[r2SCAN] chalcopyrite Ga2AsP (I-42d): square root of the 1D mean-square displacement of P at 0 K = 4.7 pm, square root of the 1D mean-square displacement of P at 300 K = 8.0 pm, square root of the 1D mean-square displacement of Ga at 0 K = 4.2 pm, square root of the 1D mean-square displacement of Ga at 300 K = 8.6 pm, square root of the 1D mean-square displacement of As at 0 K = 3.9 pm, square root of the 1D mean-square displacement of As at 300 K = 8.0 pm
[r2SCAN] MgCdSi2As4 (I-4): square root of the 1D mean-square displacement of Mg at 0 K = 6.1 pm, square root of the 1D mean-square displacement of Mg at 300 K = 11.5 pm, square root of the 1D mean-square displacement of Si at 0 K = 4.9 pm, square root of the 1D mean-square displacement of Si at 300 K = 8.9 pm, square root of the 1D mean-square displacement of As at 0 K = 4.2 pm, square root of the 1D mean-square displacement of As at 300 K = 9.4 pm